First-principles data

α-manganese(II) sulfate
functional: rVV10
spin moment of Mn: 4.11 μB
measured: ordered moment = 4.8 μB (orthorhombic, for Mn, 4.2 K)